Simulation summary

W5InB18 (P3m1) / DFT (r2SCAN) / B_0 235 GPa
Mg4Bi3 (I-43d), neutral Bi interstitial, 28-atom cell, Bi-rich / hybrid DFT (HSE06) (remark: doubtful: it includes the strain energy of another functional's geometry) / formation energy 0.88 eV
Hf3In2N2 (P-3m1) / DFT (r2SCAN) / formation energy per atom -1.10 eV/atom
C23H32N4 (P1) / r2SCAN+rVV10 / elastic shear modulus 5.3 GPa / Young's modulus 13.6 GPa / Poisson coefficient 0.29 / crystallographic density D_x 1.23 g cm⁻³ / bulk modulus 9.5 GPa / A^U 2.6
spinel cadmium gallate (Fd-3m) / DFT (r2SCAN) / principal EFG component V_zz at the Cd site 0.00 ×10²¹ V/m² / principal EFG component V_zz at the Ga site -3.84 ×10²¹ V/m² / asymmetry parameter of the electric field gradient at Ga 0.00 / Ga NQCC (absolute value) 15.9 MHz / frequency of the uppermost Ga NQR line 7.93 MHz / principal EFG component V_zz at the O site -0.96 ×10²¹ V/m²
(0001) ScInSe2 surface (R-3m) / the study of adsorption in HSE06 (starting from r2SCAN+rVV10's structures) / adsorption energy E_ads of H at the HSE06 level 1.31 eV
CsN3(110)/hexagonal MoTe2(0001) junction, fit 2 / r2SCAN+rVV10 with HSE06 band edges / band offset VBM(film) − VBM(substrate) 0.112 eV / band offset CBM(film) − CBM(substrate) 4.31 eV
ScTiW4 (F-43m) / DFT (PBEsol) / DOS near E_F (about ±0.2 eV) 0.700 states/eV per atom / Voigt–Reuss–Hill shear modulus 82.83 GPa / Young's modulus E in the Hill approximation 220.0 GPa / C11 299.6 GPa / C12 170.1 GPa / C44 97.63 GPa
ordered Cs0.5Rb0.5VN2 (F-43m) / PET-OMAD-S (machine-learned potential) / Debye temperature from elastic constants 377.0 K
KLiO (Cmce) / DFT (r2SCAN) / average electron effective mass 0.48 m0
US2Br2 (C2/m) / r2SCAN+rVV10 / separation of the two highest valence bands in the VBM spin channel 0.00 eV
Y6TeSe3S2 (C2/m) / DFT (r2SCAN) / nearest-neighbour Y–S distance 2.74 angstrom / nearest-neighbour Y–Se distance 2.79 angstrom / nearest-neighbour Y–Te distance 3.00 angstrom